DFT results

* AgCuZrTe3 [C2/m], (100) surface, ending in Cu over Te: r²SCAN+rVV10 scalar surface stress ½ Tr f (positive if tensile) -0.3 N/m
* HfZr2AuN [No. 123]: r2SCAN meta-GGA electronic DOS at the Fermi energy 0.53 per eV per atom
* Li4ZnRuO6 [No. 5]: HSE06 hybrid DFT calculated energy gap 0.32 eV
* Y6ScInN8 [P2/m], Si substituting for N (site 3 of 4), 1 in 16: DFT (PBEsol) energy of substitution 4.92 eV
* IrCu6 [Fmmm]: DFT (PBEsol) (remark: without LO-TO splitting) highest optical phonon frequency at Γ 261 cm⁻¹
* wurtzite AlN, complex of a S dopant on a N site and a Ti dopant on an Al site: HSE06 hybrid DFT pairing energy (energy cost of separating the pair) for Fermi level at the valence band maximum -0.50 eV, pairing energy (energy cost of separating the pair) for Fermi level in the middle of the gap -0.27 eV, pairing energy (energy cost of separating the pair) for Fermi level at the conduction band minimum 1.13 eV, pairing energy (energy cost of separating the pair) for neutral pair from neutral constituents 1.78 eV
* La2Co2Sn [No. 15]: r2SCAN meta-GGA calculated energy gap 0.00 eV
* Sr2AlVO6 [No. 225]: N12 m_h* (harmonic average over directions) 1.133 m0, Hill shear modulus 118.9 GPa, Hill-averaged Young's modulus 294.3 GPa, second-order elastic constant C11 308.2 GPa, second-order elastic constant C12 126.7 GPa
* Sm2OS2 [No. 14], temperature: 600 K: r2SCAN meta-GGA median mean free path of heat carriers 18 nm, v_median of heat-carrying phonons 2.3 km/s, median heat-carrier lifetime 7.2 ps
* BaSb2O6(11-20)/LiI(100) heterojunction: r²SCAN+rVV10 with HSE06 band edges valence-band offset (BaSb2O6 minus LiI) -3.10 eV, conduction-band offset (BaSb2O6 minus LiI) -3.20 eV
* KTl2CuCl5 [No. 72]: r²SCAN+rVV10 total magnetic moment per atom 0.00 Bohr magnetons per atom
* (001)-oriented Ti2TaNb8 surface [No. 12], 12.3 Å thick: r2SCAN meta-GGA workfunction 3.68 eV
* AgCuS(010)/InP(110) heterojunction: r²SCAN+rVV10 with HSE06 band edges valence-band offset (AgCuS minus InP) 0.613 eV, conduction-band offset (AgCuS minus InP) 0.360 eV
* Mg2Ag2Al [No. 15]: r2SCAN meta-GGA zz component of the Al electric-field-gradient tensor in its principal axis system -1.23 ×10²¹ V/m², EFG asymmetry parameter η at the Al site 0.83, absolute value of the nuclear quadrupole coupling constant of aluminum 4.37 MHz, position of the highest-frequency peak in the aluminum NQR spectrum 1.19 MHz
* CaLaCu2Si2 [No. 164]: r2SCAN meta-GGA ρλ along the worst axis 153 ×10⁻¹⁶ Ω m²
* film of ThO2(111) on Ba2ZnN2(101): r²SCAN+rVV10 interfacial work of separation 0.415 J m⁻², shortest nearest-neighbour distance across the interface 2.83 Å, interface dipole barrier 0.507 eV